Computed values

LiGaSi$_{2}$O$_{6}$ (C2/c) / HSE06, of the electrons alone, at long wavelengths / Δn: 0.014 / real part of the refractive index: 1.684
NaAlF4 (Cmcm) / r²SCAN, of the electrons alone / Δn: 0.005 / real part of the refractive index: 1.353